compound & symmetry & case & theory & remark & result \\
\hline
hexagonal MgV4InN2 & P-6m2, #187 & - & MS-B86bl & - & electronic DOS in a window of about ±0.2 eV centered on the Fermi energy 0.727 states/eV per atom \\
hexagonal Zr4O2SbS & P-6m2, #187 & +0.75% shear strain between [0001] and [1-100] & HSE06 & - & electronic DOS in a window of about ±0.2 eV centered on the Fermi energy 0.369 states/eV per atom; strain-induced change in total energy 0.220 meV per atom; shear stress σ_s 0.591 GPa \\
cubic Cs2CrBr6 & Fm-3m, #225 & - & WC & - & electronic DOS in a window of about ±0.2 eV centered on the Fermi energy 1.315 states/eV per atom; spin polarization around the Fermi energy 62.08 %; maximum spin magnetic moment on a single atom 2.324 μB \\
CuPt-ordered InAs0.5Sb0.5 & R3m, #160 & - & HSE06 & doubtful & electronic DOS in a window of about ±0.2 eV centered on the Fermi energy 0.015 states/eV per atom \\
tetragonal ordered Zr0.5Hf0.5NiGe2 & P4mm, #99 & - & r²SCAN & doubtful: the cells may be in different spin or electronic states, so their differences needn't come from the stated change & electronic DOS in a window of about ±0.2 eV centered on the Fermi energy 0.568 states/eV per atom \\
tetragonal Pb2SnHg2Se5 & I4mm, #107 & - & r²SCAN & - & electronic DOS in a window of about ±0.2 eV centered on the Fermi energy 0.210 states/eV per atom \\
tetragonal Au2CuSn & P4/mmm, #123 & - & LDA (VWN) & - & electronic DOS in a window of about ±0.2 eV centered on the Fermi energy 0.325 states/eV per atom; mean carrier speed at the Fermi energy 9.890 10⁵ m/s \\
cubic Zn4Te3O & P-43m, #215 & - & PBEsol & doubtful & electronic DOS in a window of about ±0.2 eV centered on the Fermi energy 0.276 states/eV per atom \\